Simulation summary

Formula	Symmetry	Functional	Hydrogenic acceptor level depth E_A − E_V [meV]	Effective Bohr radius of a hydrogenic acceptor [Å]	Hydrogenic donor binding energy [meV]	Orbit radius of a donor electron in the hydrogenic model [Å]	Effective static dielectric constant seen by a point charge
CaGe7P10	P1	r2SCAN	58.1	7.0	33.1	12.4	17.0